Calculated properties

crystal	symmetry	theory	remark	result
L12 FeNi3	Pm-3m	DFT-PBEsol	-	unit-cell volume 42.39 Å³; number of formula units Z 1; volume per atom 10.60 Å³
cubic Cl8Li6Mn	Fm-3m	r2SCAN+U	-	unit-cell volume 1091 Å³; number of formula units Z 4
cubic IrTa3	Pm-3n	PET-OMat-S (machine-learned potential)	-	unit-cell volume (Z = 2) 138.1 Å³
trigonal Al3GaN2Sb2	P3m1	DFT-PBEsol	-	unit-cell volume 137.4 Å³; number of atoms in the cell 8
monoclinic CaO3Sb	C2/m	DFT-PBEsol	-	unit-cell volume 269.8 Å³; number of formula units Z 4
Au3Bi	Fm-3m	DFT (r2SCAN)	-	unit-cell volume 330.2 Å³; number of atoms in the cell 16
tetragonal SiTe4Zn2	I-4	r2SCAN+rVV10	-	unit-cell volume (14 atoms) 406.8 Å³
orthorhombic Si4WZr	Amm2	PET-OMat-S (machine-learned potential)	-	unit-cell volume (Z = 2) 184.8 Å³
orthorhombic IrNiVW	Pmmm	HSE12	-	unit-cell volume (4 atoms) 52.41 Å³
monoclinic FMgO2Sb	P2_1/m	rVV10	-	unit-cell volume (10 atoms) 139.1 Å³
tetragonal C2CoHf	P4/nmm	MACE-MPA-0 (machine-learned potential)	-	unit-cell volume 80.12 Å³; number of formula units Z 2
LiIS3	P63	PBEsol+D3	-	unit-cell volume (Z = 2) 311.6 Å³; volume per atom 31.16 Å³
Heusler Co2MnSi	Fm-3m	hybrid DFT (HSE06)	-	unit-cell volume (Z = 4) 175.7 Å³
orthorhombic CdCs2La2Te6Zn	Amm2	DFT-PBEsol	-	unit-cell volume 914.5 Å³; number of formula units Z 2; volume per atom 38.10 Å³
rhombohedral FeMgMnO6Ta	R3	r2SCAN+U	-	unit-cell volume (hexagonal axes, 30 atoms) 327.0 Å³
rhombohedral Ge3SSe4Sn2	R3m	DFT (r2SCAN)	doubtful: it relaxed to a cell whose proportions differ from the given one's by over 8%	unit-cell volume (hexagonal axes) 750.3 Å³; number of formula units Z 3